Calculated properties

rutile GeO2, Y–vacancy pair moving on the Ge sublattice, -5 charge state by r2SCAN (remark: The guest and the vacancy have formal charges of one sign, so they may repel, and be kept together only by the definition; this method missed its lab check) → E_mig (within the (1 1 0) plane) 2.62 eV
4H-SiC, Al_i migration, +1 charge state by RPA+ on r2SCAN's orbitals (remark: this method missed its lab check) → E_mig (within the (0 0 1) plane) 1.28 eV
CdTe in F-43m, Li migration by the interstitial mechanism, zinc-blende, charge +1 by HSE06 → 3D migration barrier 0.30 eV
bixbyite In2O3, Si_i migration, +4 charge state by r2SCAN → 3D migration barrier 2.34 eV
MgO, Co migration by the interstitial mechanism, rock-salt, charge +1, unpaired electrons: 2 by HSE06 (remark: this method missed its lab check) → 3D migration barrier 0.29 eV
fluorite-type CaF2, Cr_i migration, +1 charge state, unpaired electrons: 5 by r2SCAN (remark: r2SCAN's barrier changed by -0.31 eV from the smaller supercell to the larger, so it may not be converged in the cell's size) → 3D migration barrier 1.55 eV
InGaAs2 in P-4m2, P migration by the interstitial mechanism, ordered zinc-blende, charge +1 by r2SCAN → E_mig within the (0 0 1) plane 0.84 eV, upper bound on the 3D migration barrier 1.04 eV
polar orthorhombic HfO2, Sn_i migration, neutral by HSE06 → migration energy barrier along the [1 0 0] direction 1.54 eV